Computed values

At the r²SCAN+rVV10 level, a HfSSe/WTe2 heterobilayer (remark: unreliable, as it has next to no gap) shows an Eb of 15.81 meV/Å^2, an interface spacing of 3.665 Å and an interface dipole barrier of 0.156 eV.
According to r²SCAN+rVV10, PtSe2 on ZnPS3 has an Eb of 14.30 meV/Å^2, an interface spacing of 3.477 Å and an interface dipole barrier of 0.125 eV.
At the r²SCAN+rVV10 level, a GaS/ZrNI heterobilayer shows an Eb of 13.78 meV/Å^2, an interface spacing of 3.668 Å and an interface dipole barrier of 0.019 eV.
According to r²SCAN+rVV10, an InSe/WTeSe heterobilayer has an Eb of 14.46 meV/Å^2, an interface spacing of 3.478 Å and an interface dipole barrier of 0.039 eV.
At the r²SCAN+rVV10 level, a phosphorene/PdSe2 heterobilayer shows an Eb of 17.34 meV/Å^2, an interface spacing of 3.317 Å and an interface dipole barrier of -0.027 eV.
According to r²SCAN+rVV10, a WS2/Mo0.5W0.5Se2 heterobilayer has an Eb of 17.6 meV/Å^2, an interface spacing of 3.49 Å and an interface dipole barrier of 0.0193 eV.